Calculated properties

Crystal & Space group & Case & Theory & Remark & Result \\
\hline
orthorhombic Ti$_{2}$Rh$_{5}$Si & Pbam & - & r2SCAN & - & Ti 3d PDOS at E$_{F}$ (states/eV/Ti atom) 0.21; Rh 4d PDOS at E$_{F}$ (states/eV/Rh atom) 0.53; Si 3p PDOS at E$_{F}$ (states/eV/Si atom) 0.095 \\
monoclinic HfO$_{2}$ & P2$_{1}$/c & vacancy–Li complex (V$_{\mathrm{Hf}}$–Li$_{\mathrm{i}}$) & HSE06 & the atom fills the vacancy & transition level (3-/-) above E$_{v}$ 1.70 eV; transition level (3-/-) below E$_{c}$ 3.98 eV \\
ZrGeTeSe3 & Cmc21 & - & r2SCAN+rVV10 shifted to the HSE06 gap & - & calculated absorption edge offset above E$_{g}$ 0.26 eV; threshold energy for direct absorption of 10 per micrometer 1.56 eV; direct absorption coefficient at 589 nm 14 per μm; η$_{max}$ of an ideal 0.5 μm thick solar cell (direct transitions only) 24.0 % \\
trigonal Zn$_{3}$In$_{2}$S$_{6}$ & P3m1 & - & r2SCAN+rVV10 & - & dω_max/dP 5.7 cm-1/GPa; −d ln ω$_{max}$/d ln V 0.97; minimum mode Grüneisen parameter for frequencies at or above 50 cm-1 -0.2; bulk modulus (K) 68 GPa \\